Simulation summary

Within r2SCAN + SOC, hole-type charge carriers in Ba2BiScO5 (Cmc2_1) (remark: The holes are so heavy that they may hop rather than move in bands, which the calculation assumes) is found to have a thermopower at 300 K for a doping level of 1e+18 cm⁻³ of 776 μV K⁻¹, a thermopower at 300 K for a doping level of 1e+19 cm⁻³ of 577 μV K⁻¹, a thermopower at 300 K for a doping level of 1e+20 cm⁻³ of 380 μV K⁻¹ and a thermopower at 300 K for a doping level of 1e+21 cm⁻³ of 188 μV K⁻¹. Holes in SrZnPF (P4/nmm) was studied in HSE06 + SOC, where its thermopower at 300 K for a doping level of 1e+18 cm⁻³ equals 623 μV K⁻¹, its thermopower at 300 K for a doping level of 1e+19 cm⁻³ equals 425 μV K⁻¹, its thermopower at 300 K for a doping level of 1e+20 cm⁻³ equals 231 μV K⁻¹ and its thermopower at 300 K for a doping level of 1e+21 cm⁻³ equals 54 μV K⁻¹. Hole-type charge carriers in hafnium diselenide (R-3m) was studied in r2SCAN + SOC (remark: The undoped crystal's own electrons and holes change the coefficient by 10 μV/K or more up to 10¹⁸ per cm³ at 600 K and up to 10¹⁹ at 900 K, and the second set's often at heavier doping and lower temperature too. Those values hang on the gap, and on giving electrons and holes the same relaxation time. r2SCAN usually makes a gap too narrow. HSE06 gives these bands a gap of 0.83 eV), where its thermopower at 300 K for a doping level of 1e+18 cm⁻³ equals 403 μV K⁻¹, its thermopower at 300 K for a doping level of 1e+19 cm⁻³ equals 216 μV K⁻¹, its thermopower at 300 K for a doping level of 1e+20 cm⁻³ equals 92 μV K⁻¹ and its thermopower at 300 K for a doping level of 1e+21 cm⁻³ equals 29 μV K⁻¹. Hole-type charge carriers in SrAs2O6 (P-31m) was studied in r2SCAN + SOC (remark: The holes are so heavy that they may hop rather than move in bands, which the calculation assumes), where its thermopower at 300 K for a doping level of 1e+18 cm⁻³ equals 833 μV K⁻¹, its thermopower at 300 K for a doping level of 1e+19 cm⁻³ equals 635 μV K⁻¹, its thermopower at 300 K for a doping level of 1e+20 cm⁻³ equals 436 μV K⁻¹ and its thermopower at 300 K for a doping level of 1e+21 cm⁻³ equals 240 μV K⁻¹. Within HSE06 + SOC, hole-type charge carriers in CsPdCl3 (Ibam) (remark: The holes are so heavy that they may hop rather than move in bands, which the calculation assumes) is found to have a thermopower at 300 K for a doping level of 1e+18 cm⁻³ of 692 μV K⁻¹, a thermopower at 300 K for a doping level of 1e+19 cm⁻³ of 494 μV K⁻¹, a thermopower at 300 K for a doping level of 1e+20 cm⁻³ of 298 μV K⁻¹ and a thermopower at 300 K for a doping level of 1e+21 cm⁻³ of 113 μV K⁻¹. Within HSE06 hybrid DFT, holes in CsNdTe2 (R-3m) is found to have a thermopower at 300 K for a doping level of 1e+18 cm⁻³ of 504 μV K⁻¹, a thermopower at 300 K for a doping level of 1e+19 cm⁻³ of 308 μV K⁻¹, a thermopower at 300 K for a doping level of 1e+20 cm⁻³ of 134 μV K⁻¹ and a thermopower at 300 K for a doping level of 1e+21 cm⁻³ of 24 μV K⁻¹. Conduction electrons in GeOSe (P2_1/c) was studied in HSE06 + SOC, where its thermopower at 300 K for a doping level of 1e+18 cm⁻³ equals -395 μV K⁻¹, its thermopower at 300 K for a doping level of 1e+19 cm⁻³ equals -209 μV K⁻¹ and its thermopower at 300 K for a doping level of 1e+20 cm⁻³ equals -80 μV K⁻¹. Within HSE06 + SOC, electrons in LiAlTe2 (I-42d) is found to have a thermopower at 300 K for a doping level of 1e+18 cm⁻³ of -406 μV K⁻¹, a thermopower at 300 K for a doping level of 1e+19 cm⁻³ of -228 μV K⁻¹, a thermopower at 300 K for a doping level of 1e+20 cm⁻³ of -117 μV K⁻¹ and a thermopower at 300 K for a doping level of 1e+21 cm⁻³ of -48 μV K⁻¹.